Simulation summary

When Rb2Sr2WO6 (C2/m) is calculated with DFT-r2SCAN, the valence-band separation Ev1 − Ev2 is 0.10 eV. When HfTaNi6 (P-6m2) is calculated with DFT-r2SCAN, the DOS near EF (about ±0.4 eV) is 0.436 states/eV per atom. When ScRhGe (Pnma) is calculated with DFT-r2SCAN, the average QTAIM atomic volume of Sc is 11.0 Å³, the average QTAIM atomic volume of Rh is 20.8 Å³ and the average QTAIM atomic volume of Ge is 18.2 Å³. We ran DFT-r2SCAN on LuMn4Al8 (I4/mmm) and found that its fractional change in magnetic moment per fractional change in volume is 1.52 and its incompressibility K is 97.5 GPa. When RbAg2PO4 (I-42m) is calculated with DFT-r2SCAN, the compression modulus is 69 GPa. We ran DFT-r2SCAN on La2Ga2Ge (Cmcm) and found that its shear modulus is 45.9 GPa, its Young's modulus E is 113 GPa, its Poisson's ratio (μ) is 0.23, its mass density is 6.50 g/cm3, its incompressibility K is 69.1 GPa and its universal elastic anisotropy index is 0.38. We ran r2SCAN+rVV10 on TiSnCl6 (C2/m) and found that its convex hull distance ΔE_hull is 45 meV atom⁻¹, its crystal binding energy relative to isolated atoms is 3.63 eV/atom, its mass density is 3.04 g/cm3 and its DFT+SOC formation energy is -1.594 eV/atom. We ran DFT-r2SCAN on GdPtSn (Pnma) and found that its shear modulus is 44.4 GPa, its Young's modulus E is 118 GPa, its Poisson's ratio (μ) is 0.33, its mass density is 11.7 g/cm3, its incompressibility K is 114 GPa and its universal elastic anisotropy index is 0.37. We ran Boltzmann equation in PET-MAD, on a structure that the potential relaxed and DFT didn't on ZnO (Ima2) (temperature: 300) and found that its ratio of coherences' conductivity κC to total lattice thermal conductivity at 300 K (Boltzmann equation, machine-learned force field) is 3.76 %, its fractional four-phonon scattering rate Γ4/Γ_tot of heat-carrying phonons at 300 K from the Boltzmann transport equation (BTE) using an ML interatomic potential is 9.6 %, its MFP below which phonons contribute 50% of κ_lat at 300 K (ML potential, BTE) is 109.1 nm, its a-axis lattice thermal conductivity at 300 K (BTE, machine-learned potential) is 7.31 W m⁻¹ K⁻¹, its BTE-calculated LTC along the b axis at 300 K using a machine-learning force field (MLFF) is 8.95 W m⁻¹ K⁻¹ and its c-axis κ_lat at 300 K from Boltzmann transport with a machine-learned force field is 13.88 W m⁻¹ K⁻¹. As measured, ZnO (P63mc) has a thermal conductivity of 54 W/(m K) (single crystal, along c, 300 K). As measured, ZnO (wurtzite, P63mc) has a thermal conductivity of 60 W/(m K) (in the basal plane). When Cs5Na3Te8 (Cm) is calculated with DFT-HSE06 (remark: doubtful: the cells may differ in a second way, such as a distortion that only some of them made, so their differences needn't come from the stated change), the calculated bandgap is 1.57 eV. When ordered In0.125Ga0.875Se0.75S0.25 (P3m1) (-2% uniaxial strain along [11-20]) is calculated with HSEsol+SOC, the calculated minimum vertical band gap is 1.836 eV. When LiDy4S5 (I4/m) is calculated with r2SCAN+rVV10 (remark: 4f levels left out), the calculated bandgap is 0.00 eV. We ran r2SCAN+rVV10 on cubic sodium chloride (100) with a cubic barium fluoride (111) overlayer and found that its work of separation W_sep is 0.455 J m-2, its shortest interatomic distance across the interface is 2.27 Å and its interfacial dipole shift is -0.528 eV. When SnGe2Te3 (P3m1) (temperature: 900, bands: hse06, carriers: electrons, doping: 19) is calculated with AMSET without the carriers' screening of phonons (r2SCAN's bands fitted to HSE06's, with spin-orbit coupling), the inverse electron lifetime due to polar phonons in the impurity-free crystal at 900 K is 55.6 per ps and the S (AMSET, ne = 10¹⁹ cm⁻³, T = 900 K) is -362 μV/K. We ran r2SCAN+rVV10 on C24H26Co (P-1) and found that its magnetization is 0.025 T. We ran r2SCAN+rVV10 on MgIn3SnP5 (P1) and found that its shear modulus is 32 GPa and its Young's modulus E is 82 GPa.